1. CsNdS2 (R-3m), holes: r²SCAN + SOC Seebeck coefficient at 900 K (doping 1e+18 per cm³) 786 μV/K, Seebeck coefficient at 900 K (doping 1e+19 per cm³) 588 μV/K, Seebeck coefficient at 900 K (doping 1e+20 per cm³) 393 μV/K, Seebeck coefficient at 900 K (doping 1e+21 per cm³) 216 μV/K